Experimentally, ZnS (phase not stated) has a defect level above the valence band of 1.75 eV (for Fe, single donor (0/+)) and a defect level above the valence band of 2.01 eV (for Fe, donor (0/+), substitutional on cation site). We ran HSE06 hybrid DFT on Fe replacing Zn (Fe_Zn) in 6H-ZnS (site 2b at 1/3 2/3 0.83) and found that its E(1+/0) - E_VBM is 0.61 eV, its E_CBM - E(1+/0) is 2.78 eV, its E(0/1-) - E_VBM is 3.23 eV and its E_CBM - E(0/1-) is 0.16 eV.

We ran HSE06 hybrid DFT on the H interstitial (H_i) in Bi2Se2S (No. 62) (remark: further charges may be stable) and found that its E(1+/1-) - E_VBM is 1.45 eV and its E_CBM - E(1+/1-) is 0.09 eV.

When V on Ni's site in O1-NiO2 (P-3m1) is calculated with r2SCAN+rVV10 with HSE06 band edges (remark: further charges may be stable), the E(1+/0) - E_VBM is 1.61 eV and the E_CBM - E(1+/0) is 0.87 eV.

We ran DD-RSH-CAM on Al replacing Zn (Al_Zn) in Cu4CdZnSn2S8 (No. 111) and found that its E(1+/0) - E_VBM is 1.52 eV and its E_CBM - E(1+/0) is 0.01 eV.

We ran r2SCAN with HSE06 band edges on Al on the Cu site (Al_Cu) in Cu2Al2Se3S (No. 5) and found that its E(2+/0) - E_VBM is 1.65 eV and its E_CBM - E(2+/0) is 0.81 eV.

We ran r2SCAN with HSE06 band edges on Mg replacing Dy (Mg_Dy) in Dy3AgGeS7 (No. 173) (remark: further charges may be stable; 4f levels left out) and found that its E(0/1-) - E_VBM is 0.50 eV and its E_CBM - E(0/1-) is 2.43 eV.

When Li replacing Mg (Li_Mg) in Cu2MgSnTe4 (No. 121) is calculated with HSE06 hybrid DFT, the E(0/1-) - E_VBM is 0.06 eV and the E_CBM - E(0/1-) is 0.88 eV.

When interstitial H in Cs2C2O4 (P21/c) is calculated with DD-RSH-CAM, the E(1+/1-) - E_VBM is 5.15 eV and the E_CBM - E(1+/1-) is 3.77 eV.